Simulation summary

Within rev-vdW-DF2, Ge2S3Se in Pm is found to have an average volume per atom of 20.6 Å³/atom.
Within DFT (r2SCAN), orthorhombic Bi$_{6}$O$_{7}$Cl$_{3}$F in Pnma, #62 is found to have a Bi 6s PDOS per atom integrated over occupied states of 1.8, a bismuth 6s band centre (filled states only, valence band top at zero) of -8.07 eV, a Bi 6p PDOS per atom integrated over occupied states of 1.3, a bismuth 6p band centre (filled states only, valence band top at zero) of -3.30 eV, an O 2p PDOS per atom integrated over occupied states of 5.0 and an oxygen 2p band centre (filled states only, valence band top at zero) of -2.30 eV.
Within r2SCAN+U, Sr16Fe16O47 in I4/mmm is found to have a shear modulus of 97 GPa and a Young modulus of 241 GPa.
tetragonal SrYZn$_{2}$ in P4/mmm, #123 was studied in DFT (r2SCAN), where its spectral width of the hyperbolic regime equals 0.00 eV and its mean imaginary part of the interband dielectric function from 800 to 2500 nm equals 27.
Within r2SCAN+rVV10, C5H5CoN7O2 in P21/c is found to have a m*$_{h}$ (17° off [101]) of 16 m0, an effective mass of holes in the b direction of 19 m0 and a m*$_{h}$ (18° off [10$\bar{1}$]) of 44 m0.
Within r2SCAN+rVV10 and r2SCAN, CdC5ONH5Cl2 in C2/c is found to have an electron Fröhlich parameter α$_{e}$ of 8.73, a hole polaron coupling constant (Froehlich alpha) of 7.04 and an average ħω_LO of 27 meV.
hexagonal MgFe$_{6}$Ge$_{6}$ in P6/mmm, #191 was studied in DFT (r2SCAN), where its linear strain along a (%) per 1% increase in volume equals 0.36 and its linear strain along c (%) per 1% increase in volume equals 0.28.
Sr6YMn(BO3)6 in P-1 (temperature: 300, mass of: Sr, mass: 137.3) was studied in Boltzmann equation in r2SCAN+U, with Sr's mass set to 137.3 (remark: without scattering by spins), where its b-axis κ$_{L}$ at 300 K (r2SCAN+U, phonon BTE, one element's mass altered) equals 1.78 W/m-K and its κ$_{ph}$ ∥ c (300 K, phonon BTE, r2SCAN+U, mass of one atomic species changed) equals 1.70 W/m-K.
rhombohedral Co$_{4}$GaGe$_{3}$ in R3, #146 was studied in DFT (r2SCAN), where its g(E$_{F}$) equals 0.19 per eV per atom.
spinel ZnFe2O4 in Fd-3m (temperature: 300) was studied in r2SCAN+U (remark: without scattering by spins), where its phonon thermal conductivity κ$_{ph}$ in the direction where it is highest, from the Boltzmann equation with r2SCAN+U at 300 K equals 19.85 W/m-K, its average lattice thermal conductivity of the isotopically pure crystal at 300 K (BTE, r2SCAN+U) equals 20.07 W/m-K, its a-axis lattice thermal conductivity κ$_{lat}$ at 300 K (r2SCAN+U, phonon BTE) equals 19.85 W/m-K, its b-axis κ$_{L}$ at 300 K from the phonon BTE with r2SCAN+U equals 19.85 W/m-K and its c-axis lattice thermal conductivity at 300 K from the Boltzmann transport equation with r2SCAN+U equals 19.85 W/m-K. As measured, it has a thermal conductivity of 0.0406 W/(cm K) (ceramic, 293 K, sintered at 1300 C) and a thermal conductivity of 0.04 W/(cm K), or 4 W/(m K) (ceramic, 300 K, sintered at 1300 C, longitudinal heat flow).
Within DFT (r2SCAN), monoclinic CaMg$_{2}$Ga$_{4}$ in C2/c, #15 is found to have a real permittivity ε′ at 633 nm of -2.1 and an ε$_{2}$ at 633 nm of 23.
Within r2SCAN+rVV10, orthorhombic Sr$_{2}$BiS$_{4}$ in Pbam, #55 is found to have a free-carrier plasma frequency of 1.93 eV, an RMS Fermi velocity of 2.55 ×10⁵ m/s, a product of resistivity and mean free path of 41.1 ×10⁻¹⁶ Ω m², a ħω_p,min of 1.60 eV, a maximum plasma frequency of 2.33 eV and a ρ × λ (best axis) of 33.1 ×10⁻¹⁶ Ω m².